Simulation summary

DFT (PBEsol) gives the (201) face of cubic RhSi [P2₁3, #198] a surface energy γ of 1.91 J/m2. DFT (r2SCAN) gives the (011) face of wittichenite-type Cu₃SbS₃ a surface energy γ of 0.33 J/m2. r2SCAN+U predicts that the (001) face of NiSb₂O₆ [P4₂/mnm, #136] (a half-occupied layer of NiO₂ termination above SbO₂) has a surface energy γ of 1.77 J/m2. DFT (r2SCAN) predicts that the (201) surface of BaPd3Ag2 [Cmmm] has a surface energy γ of 1.03 J/m2.